Computed values

Formula & Space group & System & Functional & Remark & Result \\
\hline
Al3 Ba1 Mg1 & I$\bar{4}$m2, tetragonal & ε_[100] = -1%, uniaxial & SevenNet-l3i5 (machine-learned potential) & - & E$_{strain}$ 0.355 meV per atom; axial stress under uniaxial loading (tensile positive) -0.452 GPa \\
LiSr2AgO4 & P4/mmm & +1.5% uniaxial strain along [001] & DFT-PBEsol & - & E$_{strain}$ 1.306 meV per atom; axial stress under uniaxial loading (tensile positive) 2.318 GPa \\
Ge1 N2 Na2 & I4/mmm, tetragonal & (100) biaxial strain, ε = +1.5% & SOGGA & - & E$_{strain}$ 2.413 meV per atom; average in-plane stress (tensile positive) 1.663 GPa \\
Bi1 Ge1 Se1 Te2 & C2, monoclinic & biaxially strained by +1% in the (001) plane, cell otherwise fixed & rVV10 & - & E$_{strain}$ 1.601 meV per atom; average in-plane stress (tensile positive) 0.761 GPa \\
beta′-MoO$_{3}$ & P2$_{1}$/c, monoclinic & (001) biaxial strain, ε = +1% & DFT-PBEsol & - & E$_{strain}$ 0.646 meV per atom; average in-plane stress (tensile positive) 0.763 GPa \\
zinc-blende CdSe & F-43m & +1.5% uniaxial strain along [111] & PET-OMAD-S (machine-learned potential) & - & E$_{strain}$ 1.138 meV per atom; axial stress under uniaxial loading (tensile positive) 0.872 GPa \\
Mg3 O5 Sr2 & Immm, orthorhombic & ε_[001] = -0.8%, uniaxial & DFT (r2SCAN) & - & E$_{strain}$ 0.526 meV per atom; axial stress under uniaxial loading (tensile positive) -1.646 GPa \\
Cd5Zn2S6Se & R3m & -3% uniaxial strain along [0001] & Stillinger-Weber (force field) & - & E$_{strain}$ 7.735 meV per atom; axial stress under uniaxial loading (tensile positive) -3.475 GPa \\
Nb2 Pd1 Ta8 & C2/m, monoclinic & +1.6% [010] uniaxial strain, lateral dimensions fixed & SevenNet-0 (machine-learned potential) & - & E$_{strain}$ 3.086 meV per atom; axial stress under uniaxial loading (tensile positive) 3.347 GPa \\
post-perovskite MgGeO3 & Cmcm & +2.25% uniaxial strain along [010] & optB88-vdW & - & E$_{strain}$ 4.214 meV per atom; axial stress under uniaxial loading (tensile positive) 6.677 GPa \\
Al2 In1 N5 Sc2 & R$\bar{3}$m, rhombohedral & (0001) biaxial strain, ε = -1.2% & DFT-PBEsol & - & E$_{strain}$ 5.173 meV per atom; average in-plane stress (tensile positive) -6.594 GPa \\
Cs2 Cu1 K1 Rb2 Sb2 & R$\bar{3}$m, rhombohedral & (10$\bar{1}$0) biaxial strain, ε = -1% & DFT (r2SCAN) & - & E$_{strain}$ 0.866 meV per atom; average in-plane stress (tensile positive) -0.296 GPa \\
Pd1 Sn2 & Fm$\bar{3}$m, cubic & ε_[001] = -3%, uniaxial & DFT-PBEsol & doubtful & E$_{strain}$ 3.188 meV per atom \\
Cd3 S3 Te1 Zn1 & P3m1, trigonal & +2% [11$\bar{2}$0] uniaxial strain, lateral dimensions fixed & DFT-PBEsol & - & E$_{strain}$ 1.809 meV per atom; axial stress under uniaxial loading (tensile positive) 1.433 GPa \\
LiScTaCoCu2Al3 & Pm & +0.8% biaxial strain in the (001) plane & PET-MAD-S 1.6 (machine-learned potential) & - & E$_{strain}$ 0.954 meV per atom; average in-plane stress (tensile positive) 1.255 GPa \\
Cr1 Fe4 Rh1 & F$\bar{4}$3m, cubic & (001) biaxial strain, ε = +1.5% & DFT (LDA) & doubtful & E$_{strain}$ 6.591 meV per atom; average in-plane stress (tensile positive) 6.209 GPa \\
PtAu2 & C2/m & +2.4% uniaxial strain along [100] & DFT-PBEsol & doubtful & E$_{strain}$ 1.976 meV per atom \\
scheelite-type CaWO$_{4}$ & - & biaxially strained by +1.5% in the (001) plane, cell otherwise fixed & PET-MAD-S 1.6 (machine-learned potential) & - & E$_{strain}$ 3.754 meV per atom; average in-plane stress (tensile positive) 2.952 GPa \\
h-BN & - & under +1.5% shear between [1$\bar{1}$00] and [0001] & GFN1-xTB (tight binding) & - & E$_{strain}$ 0.002 meV per atom; shear stress 0.005 GPa \\
Hg2Zn4S5Se & R3m & +2% biaxial strain in the (0001) plane, other dimensions held & PET-OMat-S (machine-learned potential) & - & E$_{strain}$ 7.274 meV per atom; average in-plane stress (tensile positive) 2.419 GPa \\
MoN & P63/mmc & +0.75% uniaxial strain along [0001] & PET-MAD-S 1.6 (machine-learned potential) & - & E$_{strain}$ 0.727 meV per atom; axial stress under uniaxial loading (tensile positive) 3.282 GPa \\
As1 La2 O8 P1 & I$\bar{4}$, tetragonal & +2% [100] uniaxial strain, lateral dimensions fixed & DFT-PBEsol & - & E$_{strain}$ 3.147 meV per atom; axial stress under uniaxial loading (tensile positive) 4.057 GPa \\
Al2 Bi1 In8 P8 Sb1 & Pm, monoclinic & biaxially strained by +2% in the (010) plane, cell otherwise fixed & DFT-PBEsol & - & E$_{strain}$ 9.070 meV per atom; average in-plane stress (tensile positive) 2.675 GPa \\
N3 Zr4 & R3m, rhombohedral & biaxially strained by +1.6% in the (0001) plane, cell otherwise fixed & DFT (r2SCAN) & - & E$_{strain}$ 9.806 meV per atom; average in-plane stress (tensile positive) 6.997 GPa \\
C$_{2}$H$_{8}$FN$_{4}$O$_{4}$P & Cc, monoclinic & ε_[001] = -1.5%, uniaxial & rVV10 & doubtful: the cell isn't fully relaxed & E$_{strain}$ 0.132 meV per atom; axial stress under uniaxial loading (tensile positive) -0.317 GPa \\
Pt1 Se6 Sn1 Ti1 & P3m1, trigonal & biaxially strained by +3.6% in the (0001) plane, cell otherwise fixed & r²SCAN+D3(BJ) & - & E$_{strain}$ 29.51 meV per atom; average in-plane stress (tensile positive) 5.235 GPa \\
Nb2Mo2CN3 & P3m1 & +2.4% uniaxial strain along [0001] & MACE-MPA-0 (machine-learned potential) & - & E$_{strain}$ 9.569 meV per atom; axial stress under uniaxial loading (tensile positive) 12.05 GPa \\
Bi4 Cd1 Ge2 Zn1 & I$\bar{4}$, tetragonal & biaxially strained by -4.5% in the (001) plane, cell otherwise fixed & MACE-MPA-0 (machine-learned potential) & - & E$_{strain}$ 38.56 meV per atom; average in-plane stress (tensile positive) -4.647 GPa \\
Ba2HfZrF12 & C222 & +1.5% biaxial strain in the (100) plane & CHGNet 0.3.0 (machine-learned potential) & - & E$_{strain}$ 3.227 meV per atom; average in-plane stress (tensile positive) 2.161 GPa \\
Al2 Bi1 P1 & I$\bar{4}$2d, tetragonal & ε_[001] = +1.5%, uniaxial & DFT-PBEsol & - & E$_{strain}$ 1.012 meV per atom; axial stress under uniaxial loading (tensile positive) 0.873 GPa \\
As1 O5 Ta1 & P4/nmm, tetragonal & ε_[110] = -1.2%, uniaxial & optPBE-vdW & - & E$_{strain}$ 0.924 meV per atom; axial stress under uniaxial loading (tensile positive) -1.707 GPa \\
MgLa2SiO6 & I4/m & +1.2% biaxial strain in the (001) plane & MACE-MPA-0 (machine-learned potential) & - & E$_{strain}$ 3.211 meV per atom; average in-plane stress (tensile positive) 3.709 GPa \\